Computed values

compound & symmetry & system & method & electronic heat capacity coefficient γ [mJ/(mol K²)] & measured \\
\hline
tetragonal CLaMo$_{2}$Si$_{2}$ & P4/mmm, no. 123 & - & PBEsol+DMFT & 8.046 & - \\
Cr4Co2CAs & P-3m1 & - & PBEsol+DMFT & 31.920 & - \\
tetragonal Al$_{4}$CoFeIr$_{4}$Ni$_{2}$Zr$_{4}$ & I$\bar{4}$2m, no. 121 & - & PBEsol+DMFT & 43.79 & - \\
orthorhombic IrNiPtTi & Pmmm, no. 47 & - & PBEsol+DMFT & 11.592 & - \\
tetragonal S$_{2}$V$_{3}$ & I4/mmm, no. 139 & - & PBEsol+DMFT & 10.175 & - \\
cubic Mn$_{4}$ScTi & F$\bar{4}$3m, no. 216 & -3% equibiaxial strain in (111) & PBEsol+DMFT & 34.482 & - \\
tetragonal Ag$_{2}$Co$_{2}$Ni & I4mm, no. 107 & - & PBEsol+DMFT & 98.05 & - \\
tetragonal Co$_{4}$NbTi$_{5}$ & P4/mmm, no. 123 & pressure: 6 GPa & PBEsol+DMFT & 42.00 & - \\
Mo2Pt2Se7Te & P3m1 & on the lattice of Zr2Pt2Se7Te & PBEsol+DMFT & 33.10 & - \\
trigonal AlCNbZr & P$\bar{3}$m1, no. 164 & - & PBEsol+DMFT & 3.576 & - \\
tetragonal Ni$_{9}$P$_{2}$Zn & P4/mmm, no. 123 & - & PBEsol+DMFT & 26.70 & - \\
hexagonal B$_{6}$HfTi$_{2}$ & P6/mmm, no. 191 & - & PBEsol+DMFT & 2.502 & - \\
trigonal C$_{4}$Cr$_{2}$HfSi & P3m1, no. 156 & - & PBEsol+DMFT & 9.776 & - \\
Cr3Sn & Pm-3n & - & PBEsol+DMFT & 13.184 & - \\
tetragonal NiPtTiZn & I$\bar{4}$m2, no. 119 & - & PBEsol+DMFT & 4.352 & - \\
tetragonal AsLaNi & I4$_{1}$md, no. 109 & - & PBEsol+DMFT & 5.061 & - \\
cubic AuLuNi$_{4}$ & F$\bar{4}$3m, no. 216 & lattice fixed to that of HfNi$_{4}$Au & PBEsol+DMFT & 22.734 & - \\
trigonal S$_{6}$Se$_{4}$VW$_{4}$ & P3m1, no. 156 & - & PBEsol+DMFT & 22.83 & - \\
hexagonal Pt$_{2}$RuZn$_{3}$Zr$_{3}$ & P$\bar{6}$2m, no. 189 & - & PBEsol+DMFT & 16.380 & - \\
monoclinic Ge$_{2}$Si$_{2}$VW & Cm, no. 8 & - & PBEsol+DMFT & 5.742 & - \\
orthorhombic NiO$_{3}$Tl & Pnma, no. 62 & - & PBEsol+DMFT & 11.230 & - \\
Ta$_5$CoRu$_5$Pt & Imm2 & [010], [001] shear strain component = +6.75% & PBEsol+DMFT & 27.04 & - \\
rhombohedral Fe & R$\bar{3}$m, no. 166 & - & PBEsol+DMFT & 4.562 & Fe (α, Im-3m): Sommerfeld coefficient 4.98 mJ/(mol K²) (low-temperature specific heat) \\
TiVN2 & P4/mmm & - & PBEsol+DMFT & 18.952 & - \\
AuCd-type MoPt & - & - & PBEsol+DMFT & 4.078 & - \\
trigonal CNb$_{6}$ & P$\bar{3}$1m, no. 162 & lattice fixed to that of Zr$_{6}$C & PBEsol+DMFT & 22.351 & - \\
TiTe2 & P63mc & - & PBEsol+DMFT & 4.620 & - \\
tetragonal BFe$_{2}$In$_{2}$La & P4/mmm, no. 123 & - & PBEsol+DMFT & 21.120 & - \\
rhombohedral H$_{4}$SrTi & R$\bar{3}$m, no. 166 & pressure: 4 GPa & PBEsol+DMFT & 7.206 & - \\
tetragonal Ge$_{2}$La$_{2}$NbTi & P$\bar{4}$m2, no. 115 & - & PBEsol+DMFT & 17.838 & - \\
K2NiF4-type O$_{4}$RuSr$_{2}$ & - & - & PBEsol+DMFT & 18.592 & Sommerfeld coefficient 38.01 mJ/(mol K²) (K2NiF4 type) \\
tetragonal AlMgNi$_{2}$ & P4/mmm, no. 123 & - & PBEsol+DMFT & 5.540 & - \\